DFT results

r2SCAN+D4 predicts that Al2Si2O5(OH)4 (space group Cc) has a volume of the unit cell (68 atoms) of 648.0 Å³ and a volume per atom of 9.530 Å³.
MS2 predicts that SiGe (space group P-3m1) has a cell volume of 85.37 Å³ and a number of atoms in the cell of 4.
RPBE gives YPt5 (space group P6/mmm) a cell volume V (6 atoms) of 112.3 Å³.
DFT (PBE) predicts that K2MgO2 (space group Immm) has a conventional cell volume (Z = 2) of 188.6 Å³.
r2SCAN meta-GGA gives LiTlSn (space group F-43m) a volume of the conventional unit cell (12 atoms) of 322.2 Å³.
DFT (PBE) predicts that CdHgS2 (space group P3m1) has a unit cell volume of 106.3 Å³ and a number of formula units Z of 1.
HSE06 hybrid DFT predicts that KCaBrI2 (space group P21/m) (remark: doubtful: it relaxed to a cell whose proportions differ from the given one's by over 8%) has a unit cell volume of 440.6 Å³, a number of formula units Z of 2 and a volume per atom of 44.06 Å³.
r2SCAN meta-GGA gives In2Ga2S2TeSe (space group Pm) (remark: doubtful: it relaxed to a cell whose proportions differ from the given one's by over 8%) a volume of the unit cell of 213.9 Å³, a number of formula units Z of 1 and a volume per atom of 26.74 Å³.
PET-MAD-S 1.6 (machine-learned potential) gives B2 NiAl (space group Pm-3m) a unit-cell volume (2 atoms) of 23.46 Å³ and a volume per atom of 11.73 Å³.
PET-OMat-S (machine-learned potential) predicts that Ni3Bi (space group I4/mmm) has a volume of the conventional unit cell of 111.7 Å³ and a number of atoms in the cell of 8.
SevenNet-l3i5 (machine-learned potential) predicts that Ru6Al5P (space group Immm) has a conventional cell volume of 320.7 Å³ and a number of formula units Z of 2.
PET-MAD-S 1.6 (machine-learned potential) predicts that YScGaN3 (space group C2/m) has a conventional cell volume of 288.5 Å³ and a number of atoms in the cell of 24.